DFT results

| Formula | Space group | Method | Result |
|---|---|---|---|
| hexagonal Cu3FeRh4O9 | P-6m2 | r2SCAN+U | unit-cell volume 196.9 Å³; number of atoms in the cell 17; volume per atom 11.58 Å³ |
| triclinic Pd2Sc23Ga7O48 | P1 | HSE06 hybrid DFT | unit-cell volume (80 atoms) 912.8 Å³; volume per atom 11.41 Å³ |
| tetragonal PtNiGe | I-4m2 | PET-OMat-S (machine-learned potential) | unit cell volume 92.65 Å³; number of formula units Z 2 |
| EuGa2Te4 | Cccm | r2SCAN+rVV10 | unit cell volume (28 atoms) 892.6 Å³ |